According to Boltzmann equation in r2SCAN+U, orthorhombic FeSbO4 (Cmmm, no. 65) (remark: without scattering by spins) has a ratio of the best direction's lattice thermal conductivity to the worst's at 300 K by the Boltzmann equation in r2SCAN+U of 2.27, a lattice thermal conductivity in its worst direction at 300 K by the Boltzmann equation in r2SCAN+U of 18.64 W/(m K) and a mean lattice thermal conductivity in r2SCAN+U at 300 K of 29.5 W/(m K).